| crystal | symmetry | case | method | remark | trap level E$_{t}$ − E$_{v}$ (0/1-) [eV] | trap depth E$_{c}$ − E$_{t}$ (0/1-) [eV] |
|---|---|---|---|---|---|---|
| orthorhombic Mg$_{4}$Te$_{3}$S | #31 | N substitutional on S (N$_{S}$) | r2SCAN+rVV10 with HSE06 band edges | further charges may be stable | 0.77 | 2.57 |